Calculated properties

1. monoclinic HfO2 (P2_1/c, no. 14), La substitutional on Hf next to an Y substitutional on Hf (La_Hf–Y_Hf): PBE0 (remark: the host may rearrange around La_Hf–Y_Hf(0)) binding energy (positive = bound) for La_Hf^0 + Y_Hf^0 → (La_Hf–Y_Hf)^0 0.96 eV
2. α-quartz SiO2 (P3221), C on Si's site next to Sn on Si's site: HSE binding energy (positive = bound) for C_Si^+ + Sn_Si^0 → (C_Si–Sn_Si)^+ 0.57 eV, binding energy (positive = bound) for C_Si^0 + Sn_Si^0 → (C_Si–Sn_Si)^0 0.55 eV
3. cubic O3Y2, Si substitutional on Y next to an O vacancy defect (Si_Y–Vac_O): HSE binding energy (positive = bound) for Si_Y^+ + Vac_O^2+ → (Si_Y–Vac_O)^3+ 0.83 eV, binding energy (positive = bound) for Si_Y^+ + Vac_O^+ → (Si_Y–Vac_O)^2+ 0.51 eV, binding energy (positive = bound) for Si_Y^+ + Vac_O^0 → (Si_Y–Vac_O)^+ 0.70 eV, binding energy (positive = bound) for Si_Y^- + Vac_O^0 → (Si_Y–Vac_O)^- 0.94 eV
4. rutile O2Sn (P4_2/mnm, no. 136), Zn substitutional on Sn next to a Zn substitutional on Sn (Zn_Sn–Zn_Sn): HSE (remark: the host may rearrange around Zn_Sn–Zn_Sn(0)) binding energy (positive = bound) for neutral pair from neutral constituents 1.96 eV
5. cubic Sc2O3 (Ia-3), Mg on Sc's site next to Zr on Sc's site: PBE0 binding energy (positive = bound) for Mg_Sc^0 + Zr_Sc^+ → (Mg_Sc–Zr_Sc)^+ 0.10 eV, binding energy (positive = bound) for Mg_Sc^- + Zr_Sc^+ → (Mg_Sc–Zr_Sc)^0 0.33 eV, binding energy (positive = bound) for Mg_Sc^- + Zr_Sc^- → (Mg_Sc–Zr_Sc)^2- -0.09 eV
6. alpha-Al2O3 (R-3c, no. 167), N substitutional on O next to an Y substitutional on Al (N_O–Y_Al): PBE0 binding energy (positive = bound) for N_O^+ + Y_Al^0 → (N_O–Y_Al)^+ 0.64 eV, binding energy (positive = bound) for N_O^0 + Y_Al^0 → (N_O–Y_Al)^0 0.11 eV, binding energy (positive = bound) for N_O^- + Y_Al^0 → (N_O–Y_Al)^- -0.23 eV
7. monoclinic ZrO2 (P21/c), Cl on O's site next to Y on Zr's site: HSE (remark: the host may rearrange around Cl_O(+3); the host may rearrange around Y_Zr(+1)) binding energy (positive = bound) for Fermi level at the host's own trapped hole's level 0.75 eV
8. AlN, C substitutional on N next to an Al vacancy defect (C_N–Vac_Al): PBE0 (remark: C_N–v_Al(+5) can rearrange into a lower defect; C_N–v_Al(+5) may not be converged; C_N–v_Al can rearrange into a lower defect; C_N(+4) may not be converged; v_Al can rearrange into a lower defect) binding energy (positive = bound) for C_N^4+ + Vac_Al^+ → (C_N–Vac_Al)^5+ 6.81 eV
9. MgO, Sc substitutional on Mg next to H in an interstitial position (Sc_Mg–H_i): HSE binding energy (positive = bound) for Sc_Mg^+ + H_i^+ → (Sc_Mg–H_i)^2+ -0.35 eV, binding energy (positive = bound) for Sc_Mg^+ + H_i^- → (Sc_Mg–H_i)^0 1.31 eV
10. fluorite CaF2, Y substitutional on Ca next to a Ca vacancy defect (Y_Ca–Vac_Ca): HSE (remark: the host may rearrange around Y_Ca–v_Ca(+1); the host may rearrange around v_Ca(0)) binding energy (positive = bound) for Y_Ca^+ + Vac_Ca^0 → (Y_Ca–Vac_Ca)^+ 0.37 eV
11. HfZrO4 (Pc), Sr on Hf's site next to Ti on Hf's site, an ordered alloy: HSE (remark: the host may rearrange around Sr_Hf–Ti_Hf(+1); a lower state of Sr_Hf–Ti_Hf(+1) may be missing; the host may rearrange around Sr_Hf(+2); the host may rearrange around Ti_Hf(+2)) binding energy (positive = bound) for Fermi level at the host's own trapped hole's level 0.18 eV
12. β-Ga2O3, Ga vacancy defect next to an O vacancy defect (Vac_Ga–Vac_O): HSE (remark: a lower state of v_Ga–v_O(+2) may be missing; v_Ga–v_O can rearrange into a lower defect; v_Ga(+2) can rearrange into a lower defect; the host may rearrange around v_Ga(+2); v_Ga can rearrange into a lower defect) binding energy (positive = bound) for Fermi level at the host's own trapped hole's level 0.56 eV
13. HfO4Si (I4_1/amd, no. 141), N substitutional on O next to a Ti substitutional on Hf (N_O–Ti_Hf): PBE0 (remark: N_O–Ti_Hf(+4) may not be converged; the host may rearrange around N_O–Ti_Hf(+4)) binding energy (positive = bound) for N_O^4+ + Ti_Hf^0 → (N_O–Ti_Hf)^4+ 1.09 eV
14. Si, substitutional S next to substitutional Sn (S_Si–Sn_Si): r²SCAN binding energy (positive = bound) for S_Si^2+ + Sn_Si^0 → (S_Si–Sn_Si)^2+ 0.45 eV, binding energy (positive = bound) for S_Si^+ + Sn_Si^0 → (S_Si–Sn_Si)^+ 0.37 eV, binding energy (positive = bound) for S_Si^0 + Sn_Si^0 → (S_Si–Sn_Si)^0 0.32 eV
15. rhombohedral perovskite AlLaO3, Si substitutional on Al next to a Sr substitutional on La (Si_Al–Sr_La): PBE0 binding energy (positive = bound) for Si_Al^+ + Sr_La^0 → (Si_Al–Sr_La)^+ 0.04 eV, binding energy (positive = bound) for Si_Al^+ + Sr_La^- → (Si_Al–Sr_La)^0 0.13 eV
16. zinc blende GeSi, B substitutional on Ge next to a P substitutional on Ge (B_Ge–P_Ge), ordered arrangement of the alloy atoms: HSE binding energy (positive = bound) for B_Ge^- + P_Ge^+ → (B_Ge–P_Ge)^0 0.27 eV
17. α-quartz GeO2, P substitutional on Ge next to a Ge vacancy defect (P_Ge–Vac_Ge): PBE0 (remark: the host may rearrange around P_Ge–v_Ge(0); P_Ge–v_Ge can rearrange into a lower defect; v_Ge can rearrange into a lower defect) binding energy (positive = bound) for P_Ge^+ + Vac_Ge^- → (P_Ge–Vac_Ge)^0 2.04 eV
18. cubic diamond (C), C interstitial next to a C interstitial (C_i–C_i): HSE binding energy (positive = bound) for C_i^0 + C_i^+ → (C_i–C_i)^+ 6.23 eV, binding energy (positive = bound) for C_i^0 + C_i^0 → (C_i–C_i)^0 7.01 eV, binding energy (positive = bound) for C_i^- + C_i^0 → (C_i–C_i)^- 6.45 eV
19. OZn, Na substitutional on Zn next to a Zn vacancy defect (Na_Zn–Vac_Zn): PBE0 (remark: the host may rearrange around Na_Zn–v_Zn(0); a level of Na_Zn may be missing) binding energy (positive = bound) for Na_Zn^- + Vac_Zn^+ → (Na_Zn–Vac_Zn)^0 1.34 eV
20. GaN, Mg substitutional on Ga next to a Ga vacancy defect (Mg_Ga–Vac_Ga): HSE (remark: the host may rearrange around Mg_Ga–v_Ga(0); Mg_Ga–v_Ga can rearrange into a lower defect) binding energy (positive = bound) for neutral pair from neutral constituents 1.12 eV